## BeZnSi2SbP3 [P1, #1]
r2SCAN results
hole effective mass (harmonic mean over directions): 0.259 m₀
Voigt–Reuss–Hill shear modulus: 58.45 GPa
isotropic Young's modulus in the Voigt–Reuss–Hill (VRH) scheme: 142.4 GPa
highest phonon frequency at q = 0 for the cell used in the calculation: 543.6 1/cm
excess enthalpy over a mechanical mixture of I-4 BeZnSi2P4 and I-4 BeZnSi2Sb4: 50.21 meV per atom
Hill-averaged Poisson ratio: 0.218

## CsKC8N6 [Cm]
AM05 results
remark: doubtful
hole effective mass (harmonic mean over directions): 7.594 m₀

## K2MgCl2I2 [I4/mmm, #139]
TASK results
hole effective mass (harmonic mean over directions): 1.467 m₀

## Mg2SeTe [P4/mmm]
WC results
remark: doubtful
hole effective mass (harmonic mean over directions): 0.314 m₀

## BaInBi [P3m1, #156]
PBEsol results
hole effective mass (harmonic mean over directions): 0.288 m₀
Voigt–Reuss–Hill shear modulus: 14.26 GPa
isotropic Young's modulus in the Voigt–Reuss–Hill (VRH) scheme: 37.09 GPa
elastic stiffness constant C11: 59.63 GPa
elastic stiffness constant C12: 22.12 GPa

## Sr3CaCl4Br4 [Cm, #8]
PBEsol results
remark: doubtful
hole effective mass (harmonic mean over directions): 1.812 m₀

## Cs2PbZn2Se4 [C2/m, #12]
BLYP results
hole effective mass (harmonic mean over directions): 1.063 m₀

## CaAg2SiS4 [I-42m]
PBEsol results
hole effective mass (harmonic mean over directions): 0.613 m₀
Voigt–Reuss–Hill shear modulus: 10.34 GPa
isotropic Young's modulus in the Voigt–Reuss–Hill (VRH) scheme: 29.26 GPa
elastic stiffness constant C11: 85.04 GPa
elastic stiffness constant C12: 71.65 GPa

## CaMgSbI [R-3m, #166], 2D sheet, 1-layer
rVV10 results
hole effective mass (harmonic mean over directions): 0.300 m₀

## magnesium gallium selenide [P-42m, #111]
TM results
hole effective mass (harmonic mean over directions): 0.831 m₀

## NaLi4NBr2 [R-3m, #166]
TASK results
hole effective mass (harmonic mean over directions): 1.383 m₀

## Al2B4N5Sb [R3, #146]
PBEsol results
hole effective mass (harmonic mean over directions): 1.231 m₀
Voigt–Reuss–Hill shear modulus: 93.91 GPa
isotropic Young's modulus in the Voigt–Reuss–Hill (VRH) scheme: 238.6 GPa
elastic stiffness constant C11: 420.1 GPa
elastic stiffness constant C12: 128.9 GPa